At the r²SCAN level, orthorhombic potassium gold telluride KAuTe (No. 74) shows a unit-cell volume of 423.0 Å³ and a number of atoms in the cell of 12.
According to HSE06, rhombohedral ordered Cd0.5Hg0.5S (No. 160) has a cell volume (hexagonal axes, 24 atoms) of 617.4 Å³.
According to r²SCAN, tetragonal strontium magnesium gallium germanide Sr2MgGa3Ge4 (No. 115) has a conventional cell volume of 222.4 Å³ and a number of formula units Z of 1.
According to r2SCAN+U, triclinic lithium nickel fluoride Li5Ni2F12 (No. 1) has a volume of the conventional unit cell of 180.1 Å³ and a number of formula units Z of 1.
At the r2SCAN+rVV10 level, TaNb2Se5 (Cm) shows a conventional cell volume of 653.8 Å³ and a number of formula units Z of 4.
At the r²SCAN level, W3Ni3SiP2 (P-62m) shows a unit cell volume (9 atoms) of 110.4 Å³ and a volume per atom of 12.27 Å³.
At the rMS-RPBEl level, Hf4Pt3Ag (Pm) shows a volume of the unit cell of 149.8 Å³ and a number of atoms in the cell of 8.
According to PBE, LiO (P42/mmc) has a cell volume V (4 atoms) of 44.24 Å³.